Computed values

Tl2SrPbBr6 (space group #146) by BEEF-vdW -> cell volume (hexagonal axes) 1245 Å³, number of formula units Z 3
ordered TiGe0.5Si1.5 (space group #38) by DFT-r2SCAN -> cell volume (12 atoms) 175.9 Å³
Na3Y2InO6 (space group #12) by DFT-r2SCAN -> cell volume (24 atoms) 319.7 Å³
La2Ce3N6 (space group #12) by DFT-r2SCAN -> cell volume 407.2 Å³, number of atoms in the cell 22
Ni2ZrGe (space group #194) by DFT-r2SCAN -> cell volume (Z = 2) 113.9 Å³
Ca2Cu3Mn3O12 (space group #2) by r2SCAN+U -> cell volume 235.6 Å³, number of formula units Z 1
K2FeO3 (space group #15) by r2SCAN+U -> cell volume (Z = 4) 366.5 Å³
In2Al5As6P (space group #160) by DFT-PBEsol -> cell volume (hexagonal axes, 42 atoms) 1004 Å³, volume per atom 23.91 Å³
ScTaO4 (space group Cmmm) by SevenNet-0 (machine-learned potential) -> cell volume (Z = 2) 146.9 Å³
BiSbSe2Te (space group #160) by PBEsol+D3 -> cell volume (hexagonal axes) 416.9 Å³, number of atoms in the cell 15, volume per atom 27.80 Å³
NaAlPb2O6 (space group #146) by DFT-PBEsol -> cell volume (hexagonal axes, Z = 3) 369.0 Å³
V8CrFe3 (space group #12) by DFT-PBEsol -> cell volume 286.6 Å³, number of atoms in the cell 24
BaSr3Cl4Br4 (space group I4mm) by DFT (LDA) -> cell volume 710.5 Å³, number of formula units Z 2, volume per atom 29.61 Å³
SrPbGe (space group #62) by DFT-PBEsol -> cell volume 343.0 Å³, number of formula units Z 4
AuAg7InSb (space group #6) by vdW-DF-C09 (remark: doubtful) -> cell volume 188.3 Å³, number of formula units Z 1, volume per atom 18.83 Å³
Sr2LaTe3 (space group I4/mmm) by DFT-r2SCAN -> cell volume 433.8 Å³, number of formula units Z 2, volume per atom 36.15 Å³